- Al2O3 (P21/c): r2SCAN meta-GGA number of 3p electrons per aluminum atom in filled states 0.7, Al 3p-band center vs. VBM (occupied states) -3.95 eV, number of 2p electrons per oxygen atom in filled states 5.2, O 2p-band center vs. VBM (occupied states) -2.85 eV